compound & symmetry & functional & result \\
\hline
Lu$_{3}$AlO$_{6}$ & Pm, No. 6 & SevenNet-l3i5 (machine-learned potential) & unit cell volume 130.5 Å³; number of atoms in the cell 10 \\
CaInClBr$_{2}$ & Cmcm, No. 63 & HSE06 & unit cell volume (20 atoms) 645.8 Å³; volume per atom 32.29 Å³ \\
sanbornite (barium disilicate) & - & r2SCAN+rVV10 & unit cell volume (Z = 4) 474.9 Å³; volume per atom 14.84 Å³ \\
TaWO$_{5}$ & Amm2, No. 38 & PBEsol & unit cell volume (14 atoms) 189.2 Å³ \\